First-principles data

We ran r2SCAN on Gd4Zr3O12 in #1 and found that its calculated direct band gap deformation potential ∂E_g,dir/∂ln V is 0.57 eV, its relative change in magnetic moment per unit volumetric strain, (dM/M)/(dV/V) is 0.02 and its bulk modulus B is 168 GPa.